Calculated properties

| crystal | functional | remark | vibrational thermal conductivity κ_vib (300 K) [W/m-K] |
|---|---|---|---|
| Fe0.45Co0.28B0.15Ta0.12 glass | DFT (r2SCAN) | a learned potential made the glass; this method failed its lab check | 0.66 |
| Co0.83Nb0.12Ta0.05 glass | DFT (r2SCAN) | a learned potential made the glass; some cells are partly ordered; this method failed its lab check | 0.84 |
| Fe0.79B0.15C0.06 glass | DFT (r2SCAN) | a learned potential made the glass; this method failed its lab check | 0.93 |